First-principles data

Q: What does full matrix elements in PBEsol, on HSE06's bands give for BaCaGa4O8 in Imm2, orthorhombic?
A: The μn computed using full matrix elements is 56 cm2/V·s.